DFT results

DFT (PBE) predicts that Li3Eu3SbAs2 (P-62m) has a formation energy of -1.03 eV/atom.